DFT results

Hf6Ni16Ge7 (No. 225); r2SCAN; phonon free energy Fph(50 K): 33 meV/atom; phonon free energy Fph(100 K): 30 meV/atom; phonon free energy Fph(200 K): 14 meV/atom; phonon free energy Fph(298 K): -13 meV/atom; phonon free energy Fph(600 K): -139 meV/atom; phonon free energy Fph(1000 K): -366 meV/atom
trirutile zinc tantalate; r2SCAN; phonon free energy Fph(50 K): 66 meV/atom; phonon free energy Fph(100 K): 64 meV/atom; phonon free energy Fph(200 K): 54 meV/atom; phonon free energy Fph(298 K): 36 meV/atom; phonon free energy Fph(600 K): -54 meV/atom; phonon free energy Fph(1000 K): -228 meV/atom